DFT results

DFT (r2SCAN) predicts that AgInTiZn (P4mm, No. 99) has an energy above hull of 61 meV/atom, a cohesive energy of 3.00 eV/atom, a states at Fermi level of 0.31 per eV per atom, an unenhanced Sommerfeld coefficient of 2.88 mJ/(mol K²) and a density of 7.99 g/cm³. DFT (r2SCAN) predicts that Ga4Ge4Sr3 (C2/m, No. 12) has an energy above hull of 50 meV/atom, a cohesive energy of 3.42 eV/atom, a states at Fermi level of 0.24 per eV per atom, an unenhanced Sommerfeld coefficient of 6.4 mJ/(mol K²) and a density of 5.31 g/cm³. DFT (r2SCAN) predicts that BiIn2Y5 (I4/mcm, No. 140) has an energy above hull of 38 meV/atom, a cohesive energy of 4.10 eV/atom, a states at Fermi level of 0.69 per eV per atom, an unenhanced Sommerfeld coefficient of 13.04 mJ/(mol K²), a density of 6.28 g/cm³ and a formation energy with spin-orbit coupling of -0.630 eV/atom. DFT (r2SCAN) gives CrRh2S4 (P4122, No. 91) an energy above hull of 114 meV/atom, a cohesive energy of 4.39 eV/atom, a states at Fermi level of 0.47 per eV per atom, an unenhanced Sommerfeld coefficient of 7.77 mJ/(mol K²) and a density of 5.36 g/cm³. DFT (r2SCAN) predicts that EuGe6Na2O14 (C2, No. 5) has an energy above hull of 9 meV/atom, a cohesive energy of 4.94 eV/atom, a states at Fermi level of 0.19 per eV per atom, an unenhanced Sommerfeld coefficient of 10.1 mJ/(mol K²) and a density of 4.95 g/cm³. DFT (r2SCAN) gives GeS4Se4V4 (F-43m, No. 216) an energy above hull of 74 meV/atom, a cohesive energy of 4.32 eV/atom, a states at Fermi level of 0.39 per eV per atom, an unenhanced Sommerfeld coefficient of 12.0 mJ/(mol K²) and a density of 4.72 g/cm³. DFT (r2SCAN) predicts that PdRhSn4 (P4/mmm, No. 123) has an energy above hull of 0.0 meV/atom, a cohesive energy of 4.14 eV/atom, a states at Fermi level of 0.36 per eV per atom, an unenhanced Sommerfeld coefficient of 5.10 mJ/(mol K²), a density of 8.65 g/cm³ and a formation energy with spin-orbit coupling of -0.369 eV/atom. r2SCAN+rVV10 gives Cu2KLuSb2 (P-3m1, No. 164) an energy above hull of 0.0 meV/atom, a cohesive energy of 3.83 eV/atom, a states at Fermi level of 0.18 per eV per atom, an unenhanced Sommerfeld coefficient of 2.58 mJ/(mol K²), a density of 6.60 g/cm³ and a formation energy with spin-orbit coupling of -0.599 eV/atom. DFT (r2SCAN) gives Ga12PdY3 (P4/mmm, No. 123) an energy above hull of 102 meV/atom, a cohesive energy of 3.60 eV/atom, a states at Fermi level of 0.35 per eV per atom, an unenhanced Sommerfeld coefficient of 13.3 mJ/(mol K²) and a density of 6.82 g/cm³. DFT (r2SCAN) predicts that Sc3Sn4Y2 (P21/c, No. 14) has an energy above hull of 0.0 meV/atom, a cohesive energy of 4.56 eV/atom, a states at Fermi level of 0.48 per eV per atom, an unenhanced Sommerfeld coefficient of 10.17 mJ/(mol K²), a density of 5.77 g/cm³ and a formation energy with spin-orbit coupling of -0.852 eV/atom. DFT (r2SCAN) gives IrMn4Nb (F-43m, No. 216) an energy above hull of 181 meV/atom, a cohesive energy of 4.50 eV/atom, a states at Fermi level of 0.57 per eV per atom, an unenhanced Sommerfeld coefficient of 8.04 mJ/(mol K²), a density of 10.14 g/cm³ and a formation energy with spin-orbit coupling of -0.092 eV/atom. DFT (r2SCAN) gives Co2CrIr (Ama2, No. 40) an energy above hull of 103 meV/atom, a cohesive energy of 5.04 eV/atom, a states at Fermi level of 0.62 per eV per atom, an unenhanced Sommerfeld coefficient of 5.88 mJ/(mol K²), a density of 12.27 g/cm³ and a formation energy with spin-orbit coupling of -0.024 eV/atom. DFT (r2SCAN) predicts that Al3Zn4 (P-1, No. 2) has an energy above hull of 42 meV/atom, a cohesive energy of 2.34 eV/atom, a states at Fermi level of 0.28 per eV per atom, an unenhanced Sommerfeld coefficient of 4.62 mJ/(mol K²) and a density of 5.34 g/cm³. DFT (r2SCAN) gives ZrNi4Ga3 (R-3m) an energy above hull of 72 meV/atom, a cohesive energy of 4.53 eV/atom, a states at Fermi level of 0.62 per eV per atom, an unenhanced Sommerfeld coefficient of 11.76 mJ/(mol K²) and a density of 8.35 g/cm³. DFT (r2SCAN) gives BiS4Sc8 (I4/m, No. 87) an energy above hull of 117 meV/atom, a cohesive energy of 4.90 eV/atom, a states at Fermi level of 0.49 per eV per atom, an unenhanced Sommerfeld coefficient of 14.9 mJ/(mol K²), a density of 4.27 g/cm³ and a formation energy with spin-orbit coupling of -1.336 eV/atom. r2SCAN+rVV10 predicts that GaSr3Zn (Cmcm, No. 63) has an energy above hull of 23 meV/atom, a cohesive energy of 2.37 eV/atom, a states at Fermi level of 0.63 per eV per atom, an unenhanced Sommerfeld coefficient of 7.45 mJ/(mol K²) and a density of 3.95 g/cm³.